Simulation summary

Formula  Symmetry  Functional  Result
Ba4Hg2BiAsSb2  Pm  PBEsol  unit cell volume (10 atoms) 351.3 Å³
Nb6InBi  Pm-3  vdW-DF3-opt1  unit cell volume (8 atoms) 148.9 Å³